Simulation summary

When ordered Sr0.5Ca0.5Pd (P4/mmm, #123) is calculated with DFT (r2SCAN), the plasma frequency is 3.58 eV, the root mean square (RMS) electron velocity on the Fermi surface is 5.57 ×10⁵ m/s, the product of resistivity and mean free path is 24.8 ×10⁻¹⁶ Ω m², the lowest free-carrier plasma energy is 3.39 eV, the maximum Drude plasma frequency is 3.92 eV and the ρ × λ (best axis) is 22.2 ×10⁻¹⁶ Ω m².

We ran r2SCAN+rVV10 on GdZrSb (I4/mmm) and found that its plasma frequency is 3.35 eV, its root mean square (RMS) electron velocity on the Fermi surface is 4.34 ×10⁵ m/s, its product of resistivity and mean free path is 21.1 ×10⁻¹⁶ Ω m², its lowest free-carrier plasma energy is 2.22 eV, its maximum Drude plasma frequency is 3.79 eV and its ρ × λ (best axis) is 17.1 ×10⁻¹⁶ Ω m².

We ran DFT (r2SCAN) on SmNi2B2 (C2/c) and found that its plasma frequency is 3.35 eV, its root mean square (RMS) electron velocity on the Fermi surface is 3.47 ×10⁵ m/s, its product of resistivity and mean free path is 16.1 ×10⁻¹⁶ Ω m², its lowest free-carrier plasma energy is 2.69 eV, its maximum Drude plasma frequency is 3.70 eV and its ρ × λ (best axis) is 13.6 ×10⁻¹⁶ Ω m².

When intermetallic Hf6SnBi (Pm-3, #200) is calculated with DFT (r2SCAN), the plasma frequency is 3.91 eV, the root mean square (RMS) electron velocity on the Fermi surface is 3.24 ×10⁵ m/s and the product of resistivity and mean free path is 11.2 ×10⁻¹⁶ Ω m².

We ran DFT (r2SCAN) on Ca2Ag2In (C2/c) and found that its plasma frequency is 3.73 eV, its root mean square (RMS) electron velocity on the Fermi surface is 5.12 ×10⁵ m/s, its product of resistivity and mean free path is 20.0 ×10⁻¹⁶ Ω m², its lowest free-carrier plasma energy is 3.04 eV, its maximum Drude plasma frequency is 4.42 eV and its ρ × λ (best axis) is 15.5 ×10⁻¹⁶ Ω m².

We ran r2SCAN+U on strontium lanthanum cobalt oxide (SrLa2Co3O9) (C2/c, #15) and found that its plasma frequency is 0.54 eV, its root mean square (RMS) electron velocity on the Fermi surface is 1.91 ×10⁵ m/s, its product of resistivity and mean free path is 351 ×10⁻¹⁶ Ω m², its lowest free-carrier plasma energy is 0.45 eV, its maximum Drude plasma frequency is 0.61 eV and its ρ × λ (best axis) is 274 ×10⁻¹⁶ Ω m².

When calcium platinum silicide (Ca2Pt2Si3) (Cmcm, #63) is calculated with DFT (r2SCAN), the plasma frequency is 3.11 eV, the root mean square (RMS) electron velocity on the Fermi surface is 5.16 ×10⁵ m/s, the product of resistivity and mean free path is 27.1 ×10⁻¹⁶ Ω m², the lowest free-carrier plasma energy is 2.57 eV, the maximum Drude plasma frequency is 3.62 eV and the ρ × λ (best axis) is 20.1 ×10⁻¹⁶ Ω m².

We ran DFT (r2SCAN) on yttrium gallium sulfide (Y3GaS2) (Immm, #71) and found that its plasma frequency is 2.94 eV, its root mean square (RMS) electron velocity on the Fermi surface is 6.50 ×10⁵ m/s, its product of resistivity and mean free path is 37.1 ×10⁻¹⁶ Ω m², its lowest free-carrier plasma energy is 2.58 eV, its maximum Drude plasma frequency is 3.13 eV and its ρ × λ (best axis) is 32.2 ×10⁻¹⁶ Ω m².

We ran DFT (r2SCAN) on MnPdPtZn (I-4m2) and found that its plasma frequency is 3.42 eV, its root mean square (RMS) electron velocity on the Fermi surface is 6.47 ×10⁵ m/s, its product of resistivity and mean free path is 28.7 ×10⁻¹⁶ Ω m², its lowest free-carrier plasma energy is 3.22 eV, its maximum Drude plasma frequency is 3.79 eV and its ρ × λ (best axis) is 23.6 ×10⁻¹⁶ Ω m².

When lanthanum bismuth antimonide (LaBi2Sb) (P4/mmm, #123) is calculated with r2SCAN+rVV10, the plasma frequency is 6.75 eV, the root mean square (RMS) electron velocity on the Fermi surface is 9.82 ×10⁵ m/s, the product of resistivity and mean free path is 11.1 ×10⁻¹⁶ Ω m², the lowest free-carrier plasma energy is 6.73 eV, the maximum Drude plasma frequency is 6.79 eV and the ρ × λ (best axis) is 10.9 ×10⁻¹⁶ Ω m².

We ran r2SCAN+rVV10 on intermetallic La3CoBi (Pm-3m, #221) and found that its plasma frequency is 2.62 eV, its root mean square (RMS) electron velocity on the Fermi surface is 3.38 ×10⁵ m/s and its product of resistivity and mean free path is 28.0 ×10⁻¹⁶ Ω m².

When intermetallic Sc3InAl (Cmcm, #63) is calculated with DFT (r2SCAN), the plasma frequency is 2.94 eV, the root mean square (RMS) electron velocity on the Fermi surface is 3.30 ×10⁵ m/s, the product of resistivity and mean free path is 20.5 ×10⁻¹⁶ Ω m², the lowest free-carrier plasma energy is 2.45 eV, the maximum Drude plasma frequency is 3.19 eV and the ρ × λ (best axis) is 18.1 ×10⁻¹⁶ Ω m².